The (11-20) surface of trigonal Sc2V4O9 in P-3c1 was studied in r2SCAN, where its E_surf equals 1.46 J/m^2.
Within r2SCAN, monoclinic La2Ir2Si2C in C2/m is found to have an E_f of -0.87 eV per atom.
Within HSE06, the (0 0 1) surface of orthorhombic LiO in Pnma (6.2 Å film) is found to have an average nearest-neighbor distance ⟨dNN⟩ of 1.683 Å, a slab thickness between the outermost nuclei of 4.441 Å and a shortest nearest-neighbor distance of 1.464 Å.
Within rev-vdW-DF2, monoclinic MoTlOCl4 in C2 is found to have a cell volume per atom of 23.7 A^3/atom.
Within r2SCAN, rhombohedral Mn7Ni8Al5 in R3m is found to have a density of 6.66 g/cc, a formation energy ΔEcp relative to the most competing phases of 23 meV/atom, a cohesive energy per atom of 4.31 eV per atom and an electronic density of states at the Fermi level N(EF) of 0.64 per eV per atom.
Within r2SCAN, tetragonal TaN in I41md is found to have a magnitude of the N quadrupole coupling constant of 0.632 MHz and a highest-frequency N NQR line of 0.601 MHz.
orthorhombic TiMo in Cmmm was studied in r2SCAN, where its E_f equals -0.05 eV per atom.
Within r2SCAN, orthorhombic Y2ScRhGa3Ge2 in Amm2 is found to have a λ at the reflectance dip of 390 nm and a reflectivity at the dip of 49 %.
tetragonal AlAsO4 in I41md was studied in r²SCAN+rVV10, where its density equals 5.15 g/cc, its formation energy ΔEcp relative to the most competing phases equals 12 meV/atom and its cohesive energy per atom equals 5.26 eV per atom. When AlAsO4 (alarsite, P3121) is measured, the density is 3.32 g/cm³.
monoclinic SrPdP6 in C2/m was studied in r2SCAN, where its second-order elastic constant C46 equals 24.9 GPa.
Within r2SCAN, orthorhombic ZrNbO4 in Pmmm (on the lattice of ZrTiO4) is found to have a N(E) within ~0.4 eV of EF of 0.418 states/eV per atom.
CoAgRu6 in P2/m was studied in MACE-MPA-0 (machine-learned potential), where its cell volume per atom equals 14.0 A^3/atom.